| crystal | symmetry | method | isochoric heat capacity (50 K) [J/(mol K)] | isochoric heat capacity (100 K) [J/(mol K)] | isochoric heat capacity (200 K) [J/(mol K)] | isochoric heat capacity (298 K) [J/(mol K)] | isochoric heat capacity (600 K) [J/(mol K)] | isochoric heat capacity (1000 K) [J/(mol K)] | measured |
|---|---|---|---|---|---|---|---|---|---|
| isokite (CaMg(PO4)F) | - | r2SCAN | 17.6 | 53.6 | 107.2 | 137.6 | 176.8 | 190.4 | - |
| InGa3N4 | No. 8 | r2SCAN | 20.0 | 58.4 | 111.2 | 144.8 | 182.4 | 192.8 | - |
| La2ThS5 | Pnma | r2SCAN | 55.2 | 120.8 | 172.0 | 186.4 | 196.0 | 198.4 | - |
| CaFe2O4-type calcium gallate (CaGa2O4) | - | r2SCAN | 10.5 | 44.8 | 104.3 | 134.4 | 162.4 | 170.1 | - |
| LiEuPS4 | No. 142 | r2SCAN | 44.8 | 85.4 | 130.2 | 149.8 | 167.3 | 172.2 | - |
| titanium tetrafluoride (TiF4) | No. 14 | r2SCAN+rVV10 | 19.5 | 49.5 | 82.5 | 99.0 | 116.5 | 121.5 | TiF4 (Pnma): heat capacity 114.3 J/(mol K) (298.15 K) |
| Ba3YFe2O9 | No. 156 | r2SCAN+U | 68 | 150 | 256 | 306 | 354 | 366 | - |
| Cs2HgSe2 | No. 55 | r2SCAN+rVV10 | 85.5 | 108.0 | 119.5 | 122.0 | 124.0 | 124.5 | - |
| LuInO3 | No. 185 | r2SCAN | 19.0 | 45.5 | 81.5 | 100.0 | 117.5 | 122.0 | - |
| MgMnGa4Se8 | No. 5 | r2SCAN+rVV10 | 115 | 221 | 304 | 328 | 343 | 347 | - |
| CsNdTe2 | R-3m | r2SCAN+rVV10 | 62.8 | 87.6 | 96.4 | 98.4 | 99.2 | 99.6 | - |
| LuNbO4 | C2/m | r2SCAN | 19.8 | 52.2 | 94.2 | 115.2 | 138.6 | 145.2 | - |
| Rb2CuRhCl6 | Fm-3m | r2SCAN | 108 | 183 | 228 | 239 | 247 | 248 | - |
| TiW | No. 38 | r2SCAN | 11.8 | 30.4 | 43.4 | 46.8 | 49.0 | 49.6 | - |
| R-manganese dioxide (MnO2) | - | r2SCAN+U | 2.7 | 12.3 | 35.4 | 50.7 | 67.2 | 72.0 | MnO2 (rutile, P42/mnm): heat capacity 54.02 J/(mol K) (298 K) |
| Al3O3N | R-3m | r2SCAN | 2.1 | 19.6 | 72.8 | 109.9 | 153.3 | 166.6 | - |
| GeAsSe | No. 12 | r2SCAN+rVV10 | 25.2 | 47.7 | 65.1 | 70.2 | 73.5 | 74.4 | - |
| Ba3Cu2O4F2 | No. 139 | r2SCAN | 59 | 141 | 218 | 244 | 266 | 272 | - |
| PtCrSbO6 | No. 102 | r2SCAN+U | 14.4 | 54.9 | 118.8 | 157.5 | 202.5 | 216.0 | - |
| KCdZn2(BO3)2F | P-31c | r2SCAN | 57 | 122 | 191 | 230 | 286 | 308 | - |
| Rb3V2Br9 | No. 194 | r2SCAN+U+rVV10 | 195 | 279 | 326 | 337 | 346 | 349 | - |
| Sr6SnO8 | No. 225 | r2SCAN | 63 | 162 | 279 | 324 | 360 | 369 | - |
| YSb3S6 | No. 11 | r2SCAN+rVV10 | 72 | 148 | 212 | 231 | 245 | 248 | - |
| LaIrIn5 | P4/mmm | r2SCAN | 86.8 | 141.4 | 165.2 | 170.1 | 173.6 | 174.3 | - |